Simulation summary

[r2SCAN meta-GGA] Fe3YB4O12 (R32), under 16 GPa: theoretical Eg = 1.4 eV
[HSE06 hybrid DFT] AlP2N3 (P-3m1): theoretical Eg = 0.0 eV
[vdW-DF2] Si3CSe8 (C2): theoretical Eg = 1.3 eV
[HSE06+D3] AsS3F (Pc), at the lattice parameters of PS3F: theoretical Eg = 2.6 eV